r2SCAN gives MgInSn3 (Ama2) a states at the Fermi level of 0.36 per eV per atom. GAM predicts that tetragonal NbTlNa2O4 (#121) (-1% biaxial strain in the (001) plane) has a volume of 17.9 Å³/atom. r2SCAN gives hexagonal Al3RuMg2 (#194) an interband ε2 (3 eV) of 16 and an interband ε2 (5 eV) of 8.0. r2SCAN gives rhombohedral InPd3Ca2 (#166) (remark: metallic, and in good metals electrons carry most of the heat) a bulk over shear modulus of 2.56, a longitudinal sound speed of 4.37 km/s, a transverse sound speed of 2.21 km/s, a mean sound speed of 2.48 km/s, a Debye temperature of 271 K and a minimum lattice thermal conductivity of 0.66 W/(m K). HSE06 predicts that Zn substituting for Cd in TlCdZrF7 (Cmcm) (1 in 4) has a substitution energy of -0.15 eV. HSE06 predicts that orthorhombic BeHCl (#36) has a calculated least direct gap of 7.04 eV. r²SCAN+rVV10 gives Cd2Be3Se5 (C2) a magnetic moment of 0.00 μB/atom. r2SCAN gives antiperovskite InTi3C a plasma energy of 2.9 eV, a root mean square Fermi speed of 0.28 ×10⁶ m/s, a coupling weighted logarithmic mean phonon energy of 22 meV, a coupling weighted root mean square phonon energy of 29 meV, a lambda times mean square phonon energy of 240 meV² and a phonon energy below which half of lambda lies of 24 meV.